formula, symmetry, system, method, remark, E_f [eV/atom], measured
W3Ta5, P4/mmm, -, HSE06, doubtful: it includes the strain energy of another functional's geometry, -0.09, -
MnP-type FeP, Pnma, -, r²SCAN, -, -0.45, formation enthalpy = -30 kcal/mol (298 K)
Ca6SnO8, Fm-3m, no spin, r2SCAN+rVV10, -, -3.04, -
SnBiCsSe4, P21/m, -, r2SCAN+rVV10, -, -0.70, -
Sr3Ni4As4, C2/m, -, r²SCAN, -, -0.79, -
Ca2Y5Fe2, Cmce, -, r²SCAN, -, 0.11, -
MoNbTiP3, R3, -, r²SCAN, -, -1.01, -
IrNiSi, Pnma, -, GGA-PBEsol, -, -0.58, -
Zn2Pb3Se2Te3, Imm2, -, PET-OMat-S (machine-learned potential), -, -0.35, -
KCs3Cl4, Cmmm, -, r2SCAN+rVV10, -, -2.28, -
Y4SrRaO8, Pmc21, -, r²SCAN, -, -3.56, -
ZnLa4Te3, Cmmm, -, r²SCAN, -, -1.43, -
InAsSe3, C2/m, -, r2SCAN+rVV10, -, -0.30, -
CuHoCaS3, Cmcm, -, r²SCAN, -, -1.91, -
ZrSi7, Fm-3m, -, HSE06, -, 0.26, -
SnCdAg2S4, Pm, -, r2SCAN+rVV10, -, -0.43, SnCdAg2S4 (phase not stated): formation enthalpy = -383.3 kJ/mol (298 K)